Computed values

We ran r²SCAN with spin–orbit coupling on In$_{7}$Cl$_{9}$ (Pa-3) and found that its valence spin splitting is 0.00 meV, its valence spin splitting coefficient α is 0.00 eV Å, its conduction spin splitting is 0.00 meV and its conduction spin splitting coefficient α is 0.00 eV Å.
When Y$_{2}$Au$_{6}$Al (P-3m1) is calculated with r2SCAN, the width of hyperbolic range is 0.00 eV and the mean interband ε2 from 800 to 2500 nm is 53.
We ran r²SCAN+rVV10 on cubic FeNi$_{3}$(111) on a layered LiNbO$_{2}$(0001) substrate and found that its shortest distance across is 2.58 Å and its interface dipole is 3.45 eV.
We ran MACE-MPA-0 (machine-learned potential) on Sr2LiSi (Amm2) (remark: doubtful: it relaxed to a cell whose proportions differ from the given one's by over 8%) and found that its shear modulus (Hill average) is 16.73 GPa, its Young's modulus (Hill average) is 42.09 GPa, its Poisson's ratio (Hill average) is 0.258, its longitudinal speed of sound in a polycrystal is 4.314 km/s, its transverse speed of sound in a polycrystal is 2.464 km/s and its elastic Debye temperature is 257.6 K.